Simulation summary

With r2SCAN+SOC, we obtain for hole-type charge carriers in HgBeSe$_2$ [#122] a Seebeck coefficient at 600 K (doping 1e+18 per cm³) of 609 μV/K, a Seebeck coefficient at 600 K (doping 1e+19 per cm³) of 413 μV/K, a Seebeck coefficient at 600 K (doping 1e+20 per cm³) of 230 μV/K and a Seebeck coefficient at 600 K (doping 1e+21 per cm³) of 98 μV/K.